BaYCuTe$_{3}$ (space group No. 63) was studied in HSE06 with spin–orbit coupling, where its intrinsic σ/τ at 600 K equals 0.00048 ×10¹⁸ per Ω m s and its intrinsic σ/τ at 900 K equals 0.016 ×10¹⁸ per Ω m s.
Within DFT-PBEsol, La$_{3}$TiAl$_{2}$O$_{9}$ (space group No. 164) (under an applied pressure of 12 GPa) is found to have an average volume per atom of 11 A^3/atom.
Within DFT-r2SCAN, Mn$_{2}$FeGaN (space group No. 12) is found to have a shear modulus of elasticity of 78.9 GPa, an E of 196 GPa, a Poisson ratio (ν) of 0.24, a volumetric mass density of 6.93 g/cc, a bulk modulus of elasticity of 127 GPa and a universal elastic anisotropy index of 0.11.
La3YAg2 (space group Pmc21) was studied in DFT-r2SCAN, where its reflectance at a wavelength of 450 nm equals 53 %, its reflectance at a wavelength of 550 nm equals 62 %, its reflectance at a wavelength of 633 nm equals 62 % and its reflectance at a wavelength of 650 nm equals 62 %.